Simulation summary

type-II clathrate Na3Si17
functional: r²SCAN
unscreened intraband plasma energy: 2.72 eV
position of the lowest plasmon resonance: 16.17 eV
absorptance averaged over the solar spectrum in the opaque limit: 60 %
luminous transmittance of a 10 nm thick film: 61 %
average imaginary part of the interband relative permittivity (800–2500 nm): 12

Pd7PbP2 (palladium lead phosphide) (I4/mmm), biaxially strained by +2.4% in the (001) plane
functional: rSCAN
remark: doubtful
density of states within about 0.2 eV of the Fermi energy: 0.486 states/eV per atom